Computed values

We ran HSE06 on a vacancy on the H sublattice in C<sub>28</sub>H<sub>20</sub>Br<sub>2</sub>HgN<sub>8</sub>O<sub>2</sub> [P-1] and found that its (+1/0) donor level above the valence band is 1.43 eV, its (+1/0) donor level below the conduction band is 1.07 eV, its (0/−1) acceptor level above the valence band is 2.21 eV and its (0/−1) acceptor level below the conduction band is 0.28 eV. When a vacancy on the Ba sublattice in V<sub>2</sub>BaO<sub>6</sub> [C222] (site 2a at 0 0 0) is calculated with r2SCAN with HSE06 band edges (remark: further charges may be stable), the (+3/0) transition level above the valence band is 1.18 eV, the (+3/0) transition level below the conduction band is 3.16 eV, the (0/−2) transition level above the valence band is 1.54 eV and the (0/−2) transition level below the conduction band is 2.80 eV. When a Sb atom occupying a Ge lattice site in RhNbGe [F-43m] is calculated with HSE06 (remark: further charges may be stable), the (+1/0) donor level above the valence band is 1.34 eV and the (+1/0) donor level below the conduction band is 0.00 eV. When a Cd-on-Sc antisite defect in spinel Sc<sub>2</sub>CdSe<sub>4</sub> is calculated with r2SCAN+rVV10 with HSE06 band edges, the (0/−1) acceptor level above the valence band is 0.04 eV and the (0/−1) acceptor level below the conduction band is 1.31 eV. We ran r2SCAN+rVV10 with HSE06 band edges on a vacancy on the Sn sublattice in SnZn<sub>2</sub>Se<sub>4</sub> [I-4] (remark: further charges may be stable) and found that its (−1/−2) double acceptor level above the valence band is 1.40 eV and its (−1/−2) double acceptor level below the conduction band is 0.37 eV. When a C atom occupying an O lattice site in PbB<sub>4</sub>O<sub>7</sub> [Pmn2<sub>1</sub>] (site 4b at 0.22 0.87 0.32) is calculated with r2SCAN with HSE06 band edges (remark: further charges may be stable), the (+4/+2) transition level above the valence band is 1.37 eV, the (+4/+2) transition level below the conduction band is 4.26 eV, the (+2/0) transition level above the valence band is 1.66 eV, the (+2/0) transition level below the conduction band is 3.96 eV, the (0/−1) acceptor level above the valence band is 1.95 eV and the (0/−1) acceptor level below the conduction band is 3.67 eV. We ran HSE06 on a vacancy on the S sublattice in InPS<sub>4</sub> [I-4] (remark: further charges may be stable) and found that its (+2/0) transition level above the valence band is 0.87 eV, its (+2/0) transition level below the conduction band is 2.63 eV, its (0/−1) acceptor level above the valence band is 2.48 eV, its (0/−1) acceptor level below the conduction band is 1.02 eV, its (−1/−2) double acceptor level above the valence band is 2.56 eV and its (−1/−2) double acceptor level below the conduction band is 0.94 eV. We ran DD-RSH-CAM on a vacancy on the Cl sublattice in Cd<sub>2</sub>AsCl<sub>2</sub> [P2<sub>1</sub>/c] (site 4e at 0.42 0.2 0.92) and found that its (+1/−1) transition level above the valence band is 1.49 eV and its (+1/−1) transition level below the conduction band is 0.94 eV. We ran HSE06 on a Cr atom occupying a Mg lattice site in ordered Mg<sub>0.5</sub>Hg<sub>0.5</sub>Se [P-4m2] and found that its (+1/0) donor level above the valence band is 0.56 eV and its (+1/0) donor level below the conduction band is 0.95 eV. We ran HSE06 on a B–Zr defect pair (B<sub>Al</sub>–Zr<sub>Al</sub>) in AlN and found that its (+2/+1) double donor level above the valence band is 0.23 eV, its (+2/+1) double donor level below the conduction band is 5.37 eV, its (+1/0) donor level above the valence band is 4.32 eV, its (+1/0) donor level below the conduction band is 1.28 eV, its (0/−1) acceptor level above the valence band is 5.04 eV and its (0/−1) acceptor level below the conduction band is 0.56 eV. When a N atom occupying a S lattice site in InZn<sub>3</sub>AgS<sub>5</sub> [P1] (site 1a at 0.86 0.13 0.4) is calculated with r2SCAN with HSE06 band edges, the (+1/0) donor level above the valence band is 0.12 eV, the (+1/0) donor level below the conduction band is 2.29 eV, the (0/−1) acceptor level above the valence band is 0.17 eV and the (0/−1) acceptor level below the conduction band is 2.24 eV. We ran r2SCAN+rVV10 with HSE06 band edges on H in an interstitial position in In<sub>3</sub>AgP<sub>2</sub>Se<sub>2</sub> [P-4m2] and found that its (+1/0) donor level above the valence band is 0.93 eV and its (+1/0) donor level below the conduction band is 0.01 eV. We ran HSE06 on interstitial Mg in ordered MgSe<sub>0.75</sub>S<sub>0.25</sub> [Pmn2<sub>1</sub>] (remark: further charges may be stable) and found that its (+2/+1) double donor level above the valence band is 3.15 eV and its (+2/+1) double donor level below the conduction band is 0.72 eV. We ran r2SCAN with HSE06 band edges on a vacancy on the N sublattice in ordered Sc<sub>0.5</sub>Al<sub>0.5</sub>N [Pmc2<sub>1</sub>] (site 2a at 0 0.18 0.56) and found that its (0/−1) acceptor level above the valence band is 3.19 eV, its (0/−1) acceptor level below the conduction band is 1.03 eV, its (−1/−2) double acceptor level above the valence band is 4.10 eV and its (−1/−2) double acceptor level below the conduction band is 0.13 eV. We ran DD-RSH-CAM on a vacancy on the Sr sublattice in SnSrSi<sub>3</sub>O<sub>9</sub> [P-6c2] and found that its (−1/−2) double acceptor level above the valence band is 3.11 eV and its (−1/−2) double acceptor level below the conduction band is 5.20 eV. We ran DD-RSH-CAM on Mg on Lu's site in zircon-type LuVO4 [I41/amd] (remark: further charges may be stable) and found that its (0/−1) acceptor level above the valence band is 1.82 eV and its (0/−1) acceptor level below the conduction band is 4.17 eV. When a Tb atom occupying a Pr lattice site in PmPr<sub>2</sub>Cs<sub>3</sub>S<sub>6</sub> [C2/m] is calculated with HSE06 (remark: 4f levels left out), the (+2/0) transition level above the valence band is 0.33 eV and the (+2/0) transition level below the conduction band is 2.67 eV. When C on O's site in tetragonal BiOCl [P4/nmm] is calculated with r2SCAN+rVV10 with HSE06 band edges (remark: further charges may be stable), the (+4/+3) transition level above the valence band is 1.44 eV, the (+4/+3) transition level below the conduction band is 2.14 eV, the (+3/+2) triple donor level above the valence band is 1.92 eV, the (+3/+2) triple donor level below the conduction band is 1.66 eV, the (+2/−2) transition level above the valence band is 2.18 eV and the (+2/−2) transition level below the conduction band is 1.40 eV. We ran r2SCAN+rVV10 with HSE06 band edges on a vacancy on the S sublattice in tungstenite (WS<sub>2</sub>) [P6<sub>3</sub>/mmc] and found that its (0/−1) acceptor level above the valence band is 1.16 eV and its (0/−1) acceptor level below the conduction band is 0.42 eV. When a vacancy on the O sublattice in pyrochlore Y<sub>2</sub>Ge<sub>2</sub>O<sub>7</sub> [Fd-3m] (site 48f at 0.42 0.12 0.12) is calculated with DD-RSH-CAM (remark: further charges may be stable), the (+2/0) transition level above the valence band is 4.59 eV, the (+2/0) transition level below the conduction band is 1.97 eV, the (0/−2) transition level above the valence band is 5.92 eV and the (0/−2) transition level below the conduction band is 0.64 eV. We ran HSE06 on a P atom occupying a S lattice site in SnS<sub>2</sub> [R-3m] (site 6c at 0 0 0.25) (remark: further charges may be stable) and found that its (+3/−1) transition level above the valence band is 1.33 eV and its (+3/−1) transition level below the conduction band is 0.93 eV. We ran r2SCAN+rVV10 with HSE06 band edges on Ba on Li's site in LiBaAs [P-6m2] and found that its (+1/0) donor level above the valence band is 1.22 eV and its (+1/0) donor level below the conduction band is 0.01 eV. When a Zn atom occupying an Y lattice site in cubic Y<sub>2</sub>O<sub>3</sub> [Ia-3] (site 24d at 0.28 0 0.25) is calculated with r2SCAN with HSE06 band edges, the (0/−1) acceptor level above the valence band is 1.43 eV and the (0/−1) acceptor level below the conduction band is 4.22 eV. When a vacancy on the S sublattice in GaCd<sub>2</sub>AgS<sub>4</sub> [I-42m] is calculated with HSE06, the (+2/0) transition level above the valence band is 1.15 eV and the (+2/0) transition level below the conduction band is 0.95 eV. When a vacancy on the C sublattice in C<sub>18</sub>H<sub>15</sub>CrNO<sub>3</sub> [P-1] (site 2i at 0.01 0.17 0.91) is calculated with DD-RSH-CAM, the (0/−1) acceptor level above the valence band is 4.63 eV, the (0/−1) acceptor level below the conduction band is 1.13 eV, the (−1/−2) double acceptor level above the valence band is 4.74 eV and the (−1/−2) double acceptor level below the conduction band is 1.02 eV. When a Lu-on-Ba antisite defect in Lu<sub>4</sub>Ba<sub>3</sub>O<sub>9</sub> [R32] (site 3a at 0 0 0) is calculated with r2SCAN with HSE06 band edges (remark: The perfect crystal gains by a distortion that a defect or a carrier set off in another calculation, so it is probably unstable at 0 K, and these numbers are for the undistorted form; From another starting structure this defect rearranged the whole cell, so a lower form exists, its energies are upper limits, and its levels may be wrong), the (+1/0) donor level above the valence band is 4.08 eV and the (+1/0) donor level below the conduction band is 0.62 eV. When a vacancy on the Se sublattice in BiYSe<sub>3</sub> [P2<sub>1</sub>/m] (site 2e at 0.75 0.25 -0.02) is calculated with r2SCAN+rVV10 with HSE06 band edges (remark: further charges may be stable), the (+2/0) transition level above the valence band is 0.68 eV, the (+2/0) transition level below the conduction band is 1.24 eV, the (0/−2) transition level above the valence band is 1.32 eV and the (0/−2) transition level below the conduction band is 0.60 eV. We ran r2SCAN with HSE06 band edges on interstitial Si in wollastonite (CaSiO3) [P-1] and found that its (+4/+2) transition level above the valence band is 2.49 eV, its (+4/+2) transition level below the conduction band is 4.17 eV, its (+2/+1) double donor level above the valence band is 4.47 eV, its (+2/+1) double donor level below the conduction band is 2.20 eV, its (−1/−2) double acceptor level above the valence band is 5.69 eV and its (−1/−2) double acceptor level below the conduction band is 0.97 eV. We ran HSE06 on a F atom occupying a Se lattice site in Cd<sub>3</sub>Te<sub>2</sub>Se [Cc] and found that its (+1/0) donor level above the valence band is 1.46 eV and its (+1/0) donor level below the conduction band is 0.01 eV. When an Al–Mg defect pair (Al<sub>Zr</sub>–Mg<sub>Zr</sub>) in monoclinic ZrO<sub>2</sub> is calculated with r2SCAN (remark: the host may rearrange around Al_Zr–Mg_Zr(0); the host may rearrange around Al_Zr–Mg_Zr(-1)), the (0/−1) acceptor level above the valence band is 0.25 eV. We ran r2SCAN with HSE06 band edges on interstitial vanadium in VGaO<sub>4</sub> [Cmcm] and found that its (+5/+4) transition level above the valence band is 0.77 eV, its (+5/+4) transition level below the conduction band is 3.99 eV, its (+4/+2) transition level above the valence band is 2.15 eV and its (+4/+2) transition level below the conduction band is 2.61 eV. We ran HSE06 on O vacancy in Y3TaO7 [C2221] (site 8c at 0.18 0.37 0.54) and found that its (+2/0) transition level above the valence band is 3.97 eV, its (+2/0) transition level below the conduction band is 1.18 eV, its (0/−1) acceptor level above the valence band is 3.99 eV, its (0/−1) acceptor level below the conduction band is 1.16 eV, its (−1/−2) double acceptor level above the valence band is 4.52 eV and its (−1/−2) double acceptor level below the conduction band is 0.62 eV.